First-principles data

trigonal V₂Te₃I₄ [P3̄m1, No. 164] was studied in Meep, on r2SCAN+D4 with the gap of HSE06, where its wire-grid polarisation extinction ratio for 193 nm light equals 18.3 dB and its wire-grid polarizer transmittance at 193 nm equals 30 %.

Within Meep, on r2SCAN+U with the gap of HSE06, rhodonite (MnSiO3) [P-1] is found to have a wire-grid polarisation extinction ratio for 193 nm light of 3.2 dB and a wire-grid polarizer transmittance at 193 nm of 79 %.